Computed values

CrNiRh in P21/m / DFT (r2SCAN) / unit cell volume: 152.0 Å³ / number of formula units Z: 4
SnSiGe4C2 in Pm / DFT (r2SCAN) / cell volume (8 atoms): 133.4 Å³
Cr4SnS8 in F-43m / MACE-MPA-0 (machine-learned potential) / cell volume V: 1037 Å³ / number of atoms in the cell: 52
Ta3Ru8Sn5 in P4/mmm / DFT (r2SCAN) / unit-cell volume: 258.7 Å³ / number of formula units Z: 1